{"formula": "ilmenite CdTiO3", "xc": "r2SCAN", "ωLO,max [cm-1]": 743}
{"formula": "cubic MgTiIrGa", "sg": "F-43m", "xc": "r2SCAN", "ωLO,max [cm-1]": 342}
{"formula": "Ba2SiSe3S", "sg": "P21/m", "xc": "r2SCAN and r2SCAN+rVV10", "ωLO,max [cm-1]": 528}
{"formula": "tetragonal Al2TeS4", "sg": "I4/m", "xc": "r2SCAN", "ωLO,max [cm-1]": 501}